With r²SCAN, we obtain for Cu₂EuBaSe₂F₂ (space group P4mm) an electron band mass of 0.32 m0.

Calculations on Mn substituting for Hf (14-fold site) in Hf3GaC (space group Cmcm) (5.56% Mn) with PBEsol (remark: doubtful) yield a D(E) averaged from about 0.4 eV below to about 0.4 eV above E_F of 0.591 states/eV per atom, a total spin magnetic moment of the cell of 2.532 Bohr magnetons and a largest atomic spin magnetic moment of 2.599 Bohr magnetons.